First-principles data

According to rSCAN, rhombohedral Bi in R-3m has a unit cell volume (hexagonal axes, 6 atoms) of 220.8 Å³ and a volume per atom of 36.80 Å³.
According to vdW-DF-cx, SnTe in R-3m has a cell volume V (hexagonal axes, 24 atoms) of 772.1 Å³ and a volume per atom of 32.17 Å³.
At the MACE-MPA-0 (machine-learned potential) level, ScIn4N5 in I-4m2 shows a volume of the unit cell of 317.7 Å³ and a number of formula units Z of 2.
At the PBE+D3(BJ) level, VReS2Te2 in P-6m2 shows a unit cell volume (6 atoms) of 112.4 Å³ and a volume per atom of 18.74 Å³.
At the DFT (PBEsol) level, monoclinic NaOH shows a volume of the conventional unit cell (6 atoms) of 62.32 Å³.
At the r2SCAN meta-GGA level, Nb2Ir2In in P4/mbm shows a cell volume V of 174.6 Å³, a number of atoms in the cell of 10 and a volume per atom of 17.46 Å³.
According to r2SCAN meta-GGA, CaO2 in P63/mmc has a conventional cell volume (6 atoms) of 85.32 Å³ and a volume per atom of 14.22 Å³.
According to r2SCAN meta-GGA, HfCo in Pnma has a unit cell volume (Z = 4) of 124.1 Å³ and a volume per atom of 15.51 Å³.
At the HSE06 hybrid DFT level, Zr2WC2 in P4/mbm shows a cell volume V of 128.1 Å³ and a number of atoms in the cell of 10.
At the DFT (PBEsol) level, inverse perovskite Ti3InC shows a volume of the conventional unit cell (Z = 1) of 74.08 Å³ and a volume per atom of 14.82 Å³.
According to SevenNet-l3i5+D3(BJ) (machine-learned potential), CaZnAs in C2/m has a conventional cell volume (Z = 4) of 267.1 Å³.
According to RPBE, BaCuTeF in P4/nmm has a unit cell volume of 197.0 Å³, a number of formula units Z of 2 and a volume per atom of 24.62 Å³.
According to MACE-MPA-0 (machine-learned potential), Pb2CuHgO4 in P4/mmm has a volume of the conventional unit cell (8 atoms) of 136.5 Å³ and a volume per atom of 17.07 Å³.
At the SG4 level, Ag5Cu in Pmmm shows a cell volume V (6 atoms) of 95.01 Å³.
According to DFT (PBEsol), CrV2NbN4 in C2/m has a unit cell volume of 144.1 Å³ and a number of formula units Z of 2.
According to DFT (PBE), orthorhombic ZnGeN2 has a volume of the unit cell (Z = 4) of 187.7 Å³.